Simulation summary

| compound | symmetry | theory | energy of formation [eV/atom] |
|---|---|---|---|
| C12H11Br2CuN3 | P21 | r2SCAN+rVV10 | -0.02 |
| RuNi2Cu | P-6m2 | MACE-MPA-0 (machine-learned potential) | 0.11 |
| BaMn2P2 | #139 | optB86b-vdW | -0.83 |
| Ca3C3Te | #187 | r²SCAN | -0.63 |
| BaAl4Sb2O12 | #87 | r²SCAN | -2.75 |
| ThCN | #12 | r²SCAN | -1.14 |
| Ga2Sn2S5 | #33 | r2SCAN+rVV10, corrected for spin-orbit coupling | -0.69 |
| Zr2Ir3PtSi4 | P-4m2 | r²SCAN | -0.99 |
| TaWNi | Ima2 | MACE-MPA-0 (machine-learned potential) | -0.11 |
| K6NaCaSc(CN2)6 | #10 | r²SCAN | -0.75 |
| W5P4 | #87 | r²SCAN | -0.36 |
| Fe3AlNi2 | #156 | PET-OMat-S (machine-learned potential) | -0.04 |
| Co2B | #140 | r2SCAN+rVV10 | -0.21 |
| CsBrF6 | R-3m | PET-MAD-S 1.6 (machine-learned potential) | -1.64 |
| Nb5GaAs2 | #140 | r²SCAN | -0.61 |
| HgH2S | C2/m | r2SCAN+rVV10 | -0.06 |